| formula | space group | case | measured | functional | remark | result |
|---|---|---|---|---|---|---|
| NiZr₆Se₂ | P6̄2m | - | - | r2SCAN meta-GGA | - | elastic constant (C11) 214 GPa; elastic constant (C12) 81.4 GPa; elastic constant (C13) 88.7 GPa; elastic constant (C33) 203 GPa; elastic constant (C44) 75.1 GPa |
| AlY₂ | I4/mmm | - | - | r2SCAN meta-GGA | - | colour CIELAB (L*) 77; colour CIELAB (a*) 0.00; colour CIELAB (b*) 5; colour CIELAB (C*) 5 |
| α-potassium tetrahydroaluminate | - | - | - | r2SCAN meta-GGA | - | electron effective mass 0.78 m_e |
| Pd8In2S | P4/mmm | - | - | r2SCAN meta-GGA | - | mean interband ε2 from 800 to 2500 nm 52 |
| MoLiO₂ | R3̄m | - | - | r²SCAN+U | - | density 5.51 g/cm³; energy above competing phases -33 meV/atom |
| indium(II) telluride | R3m | - | - | HSE06 + spin-orbit coupling | - | undoped conductivity over relaxation time (600 K) 0.00070 ×10¹⁸ per Ω m s; undoped conductivity over relaxation time (900 K) 0.025 ×10¹⁸ per Ω m s |
| Mg₃[BPO₄(OH)₃]₂·6H₂O | P1̄ | - | - | r²SCAN+rVV10 | - | exfoliation energy 74.3 meV/Å²; exfoliation energy 62 meV/atom; exfoliation energy without relaxing the layer 104.0 meV/Å²; layer ionisation energy 6.27 eV |
| Pd₆Fe | C2/m | - | - | r2SCAN meta-GGA | - | states at the Fermi level per eV per atom of its element (Fe 3d) 0.49; states at the Fermi level per eV per atom of its element (Pd 4d) 0.67 |
| CsCl-type TlCa | - | - | - | r2SCAN meta-GGA | - | permittivity at 633 nm (ε1) -12; permittivity at 633 nm (ε2) 5.7 |
| L12 triiron aluminide | - | - | Fe3Al (Fm-3m): saturation moment per atom 1.3 μB | DFT-LDA | - | magnetic moment 1.56 μB/atom |
| RhSF | C2/m | - | - | HSE06 hybrid DFT | - | calculated band gap 2.11 eV |
| ScY₃O₆ | Cmc2₁ | Sc_{Y} center, site 8b at 0.2 0.39 0.05, in the growth that favours it most | - | r²SCAN with HSE06 band edges | further charges may be stable | formation energy with Fermi level at valence band top (charge 0) 0.31 eV |
| Mn₄CoO₈ | C2/m | - | - | r2SCAN meta-GGA | - | formation energy -1.86 eV/atom |
| amorphous 44.2Y₂O₃·22.5Lu₂O₃·33.3HfO₂ | - | - | - | r²SCAN+rVV10 | a learned potential made the glass; this method failed its lab check; its conductivities tend to be low | Allen-Feldman thermal conductivity (600 K) 0.902 W/(m K) |
| AlScCl₆ | - | two-dimensional structure, +3% biaxial strain in its plane | - | HSE06 hybrid DFT | - | calculated smallest direct gap 5.301 eV |
| Rh₂RuYC | P4/mmm | - | - | r2SCAN meta-GGA | - | field gradient Vzz (Y) 1.05 ×10²¹ V/m²; field gradient's asymmetry (Y) 0.00; field gradient Vzz (Ru) -3.68 ×10²¹ V/m²; field gradient's asymmetry (Ru) 0.00; quadrupole coupling size (Ru) 40.9 MHz; highest NQR line (Ru) 12.3 MHz |
| Sr₄BaS₅ | Immm | - | - | r²SCAN+rVV10 | - | elastic constant (C44) 24.9 GPa; elastic constant (C55) 51.3 GPa; elastic constant (C66) 24.9 GPa |
| epsilon-silver vanadium oxide | - | hole carriers | - | r²SCAN + spin-orbit coupling | The undoped crystal's own electrons and holes change the coefficient by 10 μV/K or more up to 10¹⁸ per cm³ at 600 K and up to 10²⁰ at 900 K, and the second set's often at heavier doping and lower temperature too. Those values, of which some even have their sign reversed, hang on the gap, and on giving electrons and holes the same relaxation time. r2SCAN usually makes a gap too narrow. HSE06 gives these bands a gap of 1.87 eV | Seebeck coefficient at 900 K (doping 1e+18 per cm³) -267 μV/K; Seebeck coefficient at 900 K (doping 1e+19 per cm³) -41 μV/K; Seebeck coefficient at 900 K (doping 1e+20 per cm³) 376 μV/K; Seebeck coefficient at 900 K (doping 1e+21 per cm³) 205 μV/K |
| LaScAl2 | P4/mmm | - | - | r2SCAN meta-GGA | - | absorption of a small sphere in water (400 to 700 nm) 14 μm²/μm³; absorption of a small sphere in water (700 to 1350 nm) 3.6 μm²/μm³ |
| Ir₇V₃ | C2/m | - | - | r2SCAN meta-GGA | - | colour CIELAB (L*) 85; colour CIELAB (a*) 0.00; colour CIELAB (b*) -2; colour CIELAB (C*) 2 |
| Sr4Bi6Se13 | P21/m | - | - | r²SCAN+rVV10 | - | formation energy -1.12 eV/atom |
| BiAsO4 | P21/c | - | BiAsO4 (phase not stated): formation enthalpy -795.21 kJ/mol (298.15 K) | r2SCAN meta-GGA | - | formation energy -1.43 eV/atom |
| Na(H3PO4)(HSO4) | P21 | (001) surface, ending in H over O, O and P, from the bulk band edges | - | r²SCAN+rVV10 | - | surface electron affinity 0.83 eV |
| Zn₂HgS₃ | Fdd2 | V_{Zn} center, site 8a at 0 0 0.5, in the growth that favours it most | - | r²SCAN with HSE06 band edges | further charges may be stable | formation energy with Fermi level at valence band top (charge +4) 1.07 eV; formation energy with Fermi level at valence band top (charge +2) 1.10 eV; formation energy with Fermi level at valence band top (charge +1) 1.96 eV; formation energy with Fermi level at valence band top (charge 0) 2.09 eV; formation energy with Fermi level at valence band top (charge -2) 3.56 eV |